DFT results

r²SCAN+rVV10 gives KICl2 (P4/mmm) a calculated electronic band gap of 1.18 eV.
HSE gives ScNaK2Br6 (R3, No. 146) a calculated electronic band gap of 4.75 eV.
GGA-PBEsol predicts that BiPb2Ba6 (I4mm, No. 107) has a calculated electronic band gap of 0.00 eV.
GGA-PBEsol gives Sn2AsSe (R-3m, No. 166) a calculated electronic band gap of 0.00 eV.
HSE predicts that Ga2GeO5 (C2/m, No. 12) has a calculated electronic band gap of 4.61 eV.
When unstrained ZnO (P63mc) is measured, the band gap is 3.4 eV (0 K). vdW-DF-cx predicts that zincite (ZnO) (+2.25% axial strain in the [0001] direction) has a calculated electronic band gap of 0.70 eV.
r²SCANh gives HfNaRbO3 (Cmcm, No. 63) a calculated electronic band gap of 3.48 eV.
GW (G0W0 from PBE) gives ScInN2 (P-4m2) a calculated electronic band gap of 2.10 eV.